Computed values

Within GGA-PBEsol, Ca2ScBiO6 in R-3 is found to have a unit cell volume (hexagonal axes) of 393.8 Å³, a number of formula units Z of 3 and a volume per atom of 13.13 Å³. Si was studied in SCAN, where its unit cell volume (8 atoms) equals 160.5 Å³ and its volume per atom equals 20.06 Å³. Within OFR2, La2YAlO6 in R-3 is found to have a unit cell volume (hexagonal axes) of 386.2 Å³ and a number of formula units Z of 3. Within HSE, Pb3Cd2Te5 in R-3m is found to have a unit-cell volume (hexagonal axes, 30 atoms) of 953.7 Å³ and a volume per atom of 31.79 Å³. VSnH in P-6m2 was studied in AM05, where its cell volume equals 37.29 Å³ and its number of atoms in the cell equals 3. GeTe2 in P-3m1 was studied in vdW-DF3-opt2, where its volume of the conventional unit cell equals 82.61 Å³ and its number of formula units Z equals 1. Within r²SCAN, NaNb3O8 in Cm is found to have a cell volume of 320.4 Å³ and a number of formula units Z of 2. Within SCAN, Mg4S2SeTe in P4mm is found to have a cell volume V of 165.7 Å³, a number of atoms in the cell of 8 and a volume per atom of 20.71 Å³. Within GGA-PBE, α′-FeCo is found to have a cell volume V (2 atoms) of 23.15 Å³. rhombohedral BiFeO3 was studied in revPBE, where its volume of the unit cell (hexagonal axes) equals 396.6 Å³, its number of atoms in the cell equals 30 and its volume per atom equals 13.22 Å³. Within r2SCAN+rVV10, Sr4Zr4O11 in Pm is found to have a volume of the conventional unit cell (Z = 1) of 276.1 Å³ and a volume per atom of 14.53 Å³. MgCdSSe in P3m1 was studied in TPSSh, where its unit-cell volume equals 104.2 Å³, its number of formula units Z equals 1 and its volume per atom equals 26.04 Å³. Within HSE, CaMgZnAs2 in P3m1 is found to have a unit-cell volume (5 atoms) of 111.0 Å³. Within BEEF-vdW, FeIr2Al4 in I4/mmm is found to have a unit-cell volume (Z = 2) of 205.6 Å³. Cu2MgSiS4 in Pc was studied in HSE12s, where its cell volume V (16 atoms) equals 305.9 Å³. Within GGA-PBEsol, Si7C in P-43m is found to have a cell volume V of 137.5 Å³, a number of atoms in the cell of 8 and a volume per atom of 17.19 Å³.